Calculated properties

Mg2MnSnO6 [R3], 300 K / r²SCAN+U / frequency ω at which the normalized cumulative κL of 100 nm grains reaches 50% 110 cm-1 / frequency ω at which the normalized cumulative κL of 100 nm grains reaches 90% 305 cm-1
Ba3Al2SnSi [Imm2] / r2SCAN / bulk modulus B 35 GPa
CaLaCu10 [Pmmm] / r2SCAN / width of the hyperbolic region 0.00 eV / average interband dielectric loss factor ε″ over the 800–2500 nm band 42
K2PtS2 [Immm], temperature: 600, bands: hse06, carriers: electrons, doping: 19 / phonons at Γ and the response to a field (r²SCAN+rVV10) / total (electronic + ionic) dielectric constant passed to AMSET 8.1 / effective polar optical phonon energy ħω_po 22 meV
amorphous Ge–Si–Se (29 at.% Ge, 35 at.% Si and 36 at.% Se) / r²SCAN+rVV10 (remark: a learned potential made the glass; this method failed its lab check; its conductivities tend to be low) / κAF at 300 K 0.243 W/m·K / coefficient of thermal diffusivity at 300 K 0.163 mm²/s
tetragonal CeNbO4 / r²SCAN+U / magnitude of CQ(O) 0.885 MHz / highest-frequency O NQR line 0.260 MHz
CaIn2Se4 [Cccm] / HSE06 / calculated energy gap 2.47 eV
I4/mcm Ir3Si(101) on C2/m Y2Si2O7(110) / r²SCAN+rVV10 (remark: this method failed a lab check: work of separation) / work of interfacial separation 1.18 J/m2
Th2Co2Au [Cmmm] / r2SCAN / spectral reflectance R(λ) at 450 nm 57 % / spectral reflectance R(λ) at 550 nm 59 % / spectral reflectance R(λ) at 633 nm 61 % / spectral reflectance R(λ) at 650 nm 61 %
Pb7Se6Te [R-3m], neutral Se vacancy (site 2 of 3), supercell of 42 atoms / HSE06 / calculated widest DOS gap near the Fermi level EF 0.608 eV / calculated E_gap (HOMO-LUMO) 0.608 eV
Mn6CoRu5 [Immm] / r2SCAN / volume per atom 13.2 Å³ per atom
Y2Mo3O12 [Pba2], O vacancy, 4c site (0.01, 0.37, 0.43) / r²SCAN with HSE06 band edges (remark: further charges may be stable) / trap level Et − Ev (2+/+) 2.90 eV / trap depth Ec − Et (2+/+) 2.13 eV / trap level Et − Ev (+/0) 4.19 eV / trap depth Ec − Et (+/0) 0.84 eV
Sc3ZrRh [C2/m] / r2SCAN / ⟨V_Bader⟩(Sc) 14.2 Å^3 / ⟨V_Bader⟩(Zr) 32.2 Å^3 / ⟨V_Bader⟩(Rh) 30.0 Å^3
CaMnO2Cl [C2/m] / r²SCAN+U / CBM effective mass 1.20 m0
Co2NiPt2 [R3m] / r2SCAN (remark: doubtful: the cell is unstable against strain in DFT) / c11 348.8 GPa / c12 177.4 GPa / c13 130.7 GPa / c33 368.2 GPa / c44 32.22 GPa
YCuOS [R-3m] / PBEsol / bulk modulus B 125 GPa